Simulation summary

compound & space group & system & functional & result \\
\hline
Ge1 Ir1 V1(100) surface & F$\bar{4}$3m, #216 & VGe-terminated, with Ir beneath, from the bulk band edges & r2SCAN meta-GGA & surface EA 3.93 eV \\
BiSb3Te6 & R3m & (0001) surface, ending in Te over Bi, from the bulk band edges & r²SCAN+rVV10 & surface EA 4.48 eV \\
Cu3 O1 P1 Se3(001) surface & Cm, #8 & terminated by a half layer of Cu, with Se beneath, from the bulk band edges & HSE06 hybrid DFT & surface EA 3.72 eV \\
NiSiO3 & C2/c & (110) surface, ending in O over Ni and O, from the bulk band edges & r²SCAN+U & surface EA 3.99 eV \\
tetragonal perovskite strontium tantalum oxynitride(110) surface & - & Sr$_{2}$O$_{2}$-terminated, with O beneath, from the bulk band edges & r2SCAN meta-GGA & surface EA 0.90 eV \\
Li1 S2 Sc1(0001) surface & R$\bar{3}$m, #166 & terminated by a half layer of Li, with S beneath, from the bulk band edges & HSE06 hybrid DFT & surface EA 2.25 eV \\
Ba5Nb4O15 & P-3m1 & (10-10) surface, ending in half a plane of O over Ba2NbO2, from the bulk band edges & r2SCAN meta-GGA & surface EA 2.44 eV \\
magnesium hafnate (MgHfO$_{3}$) & R$\bar{3}$, #148 & (10$\bar{1}$1) facet, t$_{film}$ = 8.7 Å & r²SCAN+D3(BJ) & surface EA 2.40 eV \\
barium magnesium fluoride (BaMgF$_{4}$) & Cmc2$_{1}$, #36 & (010) facet, t$_{film}$ = 7.3 Å & r2SCAN meta-GGA & surface EA 1.08 eV \\
BiOI & - & sheet, +1.5% biaxial strain in its plane & DFT-LDA & EA 5.12 eV \\
As1 B1 O3 Sr3(10$\bar{1}$3) surface & P6$_{3}$/mmc, #194 & terminated by a half layer of As, with SrO$_{3}$ beneath, from the bulk band edges & HSE06 hybrid DFT & surface EA 1.52 eV \\
half-Heusler LiAlSi(100) surface & - & terminated by a half layer of Si, with LiAl beneath, from the bulk band edges & HSE06 hybrid DFT & surface EA 4.45 eV \\
As1 Bi1 N1(001) surface & Cm, #8 & N-terminated, with N, Bi and As beneath, from the bulk band edges & HSE06 hybrid DFT & surface EA 3.08 eV \\
PbPo & Fm-3m & (110) surface, ending in half a plane of PbPo over PbPo, from the bulk band edges & HSE06 hybrid DFT & surface EA 4.08 eV \\
Bi2 Ca1 O4(110) surface & C2/m, #12 & t$_{film}$ = 13.3 Å & HSE06 hybrid DFT & surface EA 3.11 eV \\
potassium metathioborate (KBS$_{2}$) & R$\bar{3}$c, #167 & (10$\bar{1}$1) facet, t$_{film}$ = 10.7 Å & PBEsol+D3(BJ) & surface EA 2.55 eV \\
chromium(III) oxychloride (CrOCl) & - & 2D sheet, uniaxial strain of +1% in the sheet plane, transverse to the shortest primitive vector, no Poisson relaxation & r2SCAN meta-GGA & EA 5.03 eV \\
Y2Mo4O15 & P21/c & (010) surface, ending in O over O, O, Mo, O and O, from the bulk band edges & HSE06 hybrid DFT & surface EA 4.97 eV \\
Sb2 Zn1(001) surface & P2$_{1}$/c, #14 & t$_{film}$ = 8.6 Å & vdW-DF2 & surface EA 3.92 eV \\
BaCuBiSe3 & P21/m & (010) surface, 10.4 Å film & HSE06 hybrid DFT & surface EA 3.09 eV \\
Ga3 Ru1(100) surface & P4$_{2}$/mnm, #136 & RuGa$_{2}$-terminated, with RuGa$_{2}$ beneath, from the bulk band edges & r2SCAN meta-GGA & surface EA 4.00 eV \\
NaNbO2F2 & P21/c & (10-1) surface, ending in half a plane of F over half a plane of F and O, from the bulk band edges & HSE06 hybrid DFT & surface EA 4.52 eV \\
InGa2BAs4 & Cm & (010) surface, 5.9 Å film & r2SCAN meta-GGA & surface EA 4.91 eV \\
Bi2 Cu2 O2 Se1 Te1(100) surface & P4mm, #99 & BiCuOTe-terminated, with BiCuOSe beneath, from the bulk band edges & r2SCAN meta-GGA & surface EA 3.87 eV \\